Simulation summary

- LiCoC4O4 in P-43m: r²SCAN phonon free energy Fph(50 K) 99 meV per atom, phonon free energy Fph(100 K) 94 meV per atom, phonon free energy Fph(200 K) 78 meV per atom, phonon free energy Fph(298 K) 56 meV per atom, phonon free energy Fph(600 K) -45 meV per atom, phonon free energy Fph(1000 K) -229 meV per atom
- La2YInO6 in P2_1/c: r²SCAN phonon free energy Fph(50 K) 52 meV per atom, phonon free energy Fph(100 K) 49 meV per atom, phonon free energy Fph(200 K) 37 meV per atom, phonon free energy Fph(298 K) 16 meV per atom, phonon free energy Fph(600 K) -87 meV per atom, phonon free energy Fph(1000 K) -281 meV per atom
- Cd4Te3S in Pmm2: r2SCAN+rVV10 phonon free energy Fph(50 K) 20 meV per atom, phonon free energy Fph(100 K) 12 meV per atom, phonon free energy Fph(200 K) -18 meV per atom, phonon free energy Fph(298 K) -60 meV per atom, phonon free energy Fph(600 K) -231 meV per atom, phonon free energy Fph(1000 K) -518 meV per atom
- BaV4O9 in P2/c: r2SCAN+U phonon free energy Fph(50 K) 71 meV per atom, phonon free energy Fph(100 K) 70 meV per atom, phonon free energy Fph(200 K) 61 meV per atom, phonon free energy Fph(298 K) 46 meV per atom, phonon free energy Fph(600 K) -37 meV per atom, phonon free energy Fph(1000 K) -202 meV per atom
- MnFeGaO4 in Imma: r2SCAN+U phonon free energy Fph(50 K) 65 meV per atom, phonon free energy Fph(100 K) 64 meV per atom, phonon free energy Fph(200 K) 56 meV per atom, phonon free energy Fph(298 K) 41 meV per atom, phonon free energy Fph(600 K) -41 meV per atom, phonon free energy Fph(1000 K) -207 meV per atom
- Zr2CN in P4/mmm: r²SCAN phonon free energy Fph(50 K) 66 meV per atom, phonon free energy Fph(100 K) 65 meV per atom, phonon free energy Fph(200 K) 57 meV per atom, phonon free energy Fph(298 K) 42 meV per atom, phonon free energy Fph(600 K) -39 meV per atom, phonon free energy Fph(1000 K) -204 meV per atom
- pentlandite-type Co8RhS8: r²SCAN phonon free energy Fph(50 K) 52 meV per atom, phonon free energy Fph(100 K) 51 meV per atom, phonon free energy Fph(200 K) 41 meV per atom, phonon free energy Fph(298 K) 23 meV per atom, phonon free energy Fph(600 K) -72 meV per atom, phonon free energy Fph(1000 K) -256 meV per atom
- Na5Pr4Ge4O16F in I-4: r²SCAN phonon free energy Fph(50 K) 59 meV per atom, phonon free energy Fph(100 K) 57 meV per atom, phonon free energy Fph(200 K) 45 meV per atom, phonon free energy Fph(298 K) 25 meV per atom, phonon free energy Fph(600 K) -74 meV per atom, phonon free energy Fph(1000 K) -262 meV per atom
- shimazakiite-4O (dicalcium diborate): r²SCAN phonon free energy Fph(50 K) 97 meV per atom, phonon free energy Fph(100 K) 96 meV per atom, phonon free energy Fph(200 K) 89 meV per atom, phonon free energy Fph(298 K) 76 meV per atom, phonon free energy Fph(600 K) 5 meV per atom, phonon free energy Fph(1000 K) -140 meV per atom
- MnPSe4 in C2/m: r2SCAN+rVV10 phonon free energy Fph(50 K) 33 meV per atom, phonon free energy Fph(100 K) 29 meV per atom, phonon free energy Fph(200 K) 12 meV per atom, phonon free energy Fph(298 K) -17 meV per atom, phonon free energy Fph(600 K) -146 meV per atom, phonon free energy Fph(1000 K) -378 meV per atom
- barium pyroborate in P2_1/c: r²SCAN phonon free energy Fph(50 K) 87 meV per atom, phonon free energy Fph(100 K) 84 meV per atom, phonon free energy Fph(200 K) 72 meV per atom, phonon free energy Fph(298 K) 53 meV per atom, phonon free energy Fph(600 K) -39 meV per atom, phonon free energy Fph(1000 K) -211 meV per atom
- scheelite-type lithium ytterbium tetrafluoride: r²SCAN phonon free energy Fph(50 K) 53 meV per atom, phonon free energy Fph(100 K) 52 meV per atom, phonon free energy Fph(200 K) 41 meV per atom, phonon free energy Fph(298 K) 22 meV per atom, phonon free energy Fph(600 K) -75 meV per atom, phonon free energy Fph(1000 K) -261 meV per atom
- InAlN2 in I-42d: r²SCAN phonon free energy Fph(50 K) 80 meV per atom, phonon free energy Fph(100 K) 79 meV per atom, phonon free energy Fph(200 K) 72 meV per atom, phonon free energy Fph(298 K) 58 meV per atom, phonon free energy Fph(600 K) -15 meV per atom, phonon free energy Fph(1000 K) -166 meV per atom
- wurtz-stannite Ag2MnSnS4: r²SCAN phonon free energy Fph(50 K) 31 meV per atom, phonon free energy Fph(100 K) 25 meV per atom, phonon free energy Fph(200 K) 2 meV per atom, phonon free energy Fph(298 K) -31 meV per atom, phonon free energy Fph(600 K) -176 meV per atom, phonon free energy Fph(1000 K) -427 meV per atom
- Nb2RuB2 in P4/mnc: r²SCAN phonon free energy Fph(50 K) 61 meV per atom, phonon free energy Fph(100 K) 60 meV per atom, phonon free energy Fph(200 K) 51 meV per atom, phonon free energy Fph(298 K) 34 meV per atom, phonon free energy Fph(600 K) -55 meV per atom, phonon free energy Fph(1000 K) -230 meV per atom
- baghdadite (Ca3ZrSi2O9): r²SCAN phonon free energy Fph(50 K) 77 meV per atom, phonon free energy Fph(100 K) 76 meV per atom, phonon free energy Fph(200 K) 68 meV per atom, phonon free energy Fph(298 K) 53 meV per atom, phonon free energy Fph(600 K) -27 meV per atom, phonon free energy Fph(1000 K) -187 meV per atom